Computed values

Cu2As2O2SSe (P4mm); r2SCAN+D3(BJ); density of states within about 0.2 eV of the Fermi energy 0.134 states/eV per atom